Simulation summary

CoIrHf3Si4 (Cm) / PBEsol / unit cell volume (Z = 2): 276.6 Å³ / volume per atom: 15.37 Å³
BeCdHgS3 (P3m1) / HSE06 / volume of the conventional unit cell (Z = 1): 130.5 Å³ / volume per atom: 21.75 Å³